DFT results

compound	space group	method	result
CuTlO2	R-3m	HSE	minimum optical phonon frequency ω_min at the Γ point (imaginary modes negative) 109.3 cm-1
K2CrPuS4	P2/m	r²SCAN	local magnetic moment on Cr 3.02 μB; local magnetic moment on Pu 4.64 μB